Simulation summary

Calculations on Ta6AlSiC4 (P-6m2, no. 187) with PBEsol yield a unit cell volume of 154.6 Å³, a number of formula units Z of 1 and a volume per atom of 12.88 Å³.